Task: estimate the r2SCAN+rVV10 result for sodium (110)/tantalum nitride (101̄0) (tungsten carbide structure).
Answer: work of separation 1.34 J/m², work of adhesion (at most twice the metal's surface energy) 0.53 J/m², contact angle 0 degrees and spacing 2.26 Å